First-principles data

Within hybrid DFT (HSE06), the P 2p3/2 core level of CuAu-type In0.5Ga0.5P is found to have a core-level-to-VBM binding energy difference of 127.89 eV.
Li3FeRhO5 [P-1] was studied in r2SCAN+U, where its average electron effective mass equals 19.00 m_e.
AgCa2 [P-62m] was studied in GAM (remark: doubtful), where its DOS within ~0.2 eV of EF equals 0.657 states/eV per atom.
The magnesium–fluorine complex (Mg(Hf)–F(i)) in monoclinic hafnia was studied in hybrid DFT (HSE06) (remark: Mg_Hf–F_i(-1) can rearrange into a lower defect; Mg_Hf–F_i can rearrange into a lower defect), where its metastable double acceptor level (2-/1-) above Ev equals 2.32 eV and its metastable double acceptor level (2-/1-) below Ec equals 3.37 eV.
Within DFT (r2SCAN), Hf2PtAs [P21/m] is found to have a DOS at EF with SOC of 0.38 per eV per atom.
Within r2SCAN+U, Mg3O4V [Cmmm] is found to have a hull distance of 6 meV per atom and a volumetric mass density of 4.10 g/cm3.
ThMgZn [P-62m] was studied in DFT (r2SCAN), where its Mg quadrupolar coupling constant CQ (absolute value) equals 1.82 MHz and its highest ν_NQR(Mg) equals 0.510 MHz.
PdSc6S4 [Cmcm] was studied in hybrid DFT (HSE06), where its computed electronic band gap equals 0.0 eV.
C15H14O5 [P21] was studied in r2SCAN+rVV10, where its hull distance equals 266 meV per atom, its cohesive energy equals 5.03 eV atom⁻¹ and its volumetric mass density equals 1.38 g/cm3.
Within r2SCAN+D3(BJ), Gd substituting for Bi in rhombohedral Bi2Se3 [R-3m] (1 in 14) is found to have a substitutional energy of -4.1 eV.
AlIn4P2Sb3 [Imm2] was studied in SOGGA (remark: without LO-TO splitting), where its highest Γ-point phonon frequency equals 341 cm-1.
AuSc2Si [Amm2] was studied in DFT (r2SCAN), where its CIELAB lightness equals 78, its a* equals -4, its b* equals 12 and its C*ab equals 13.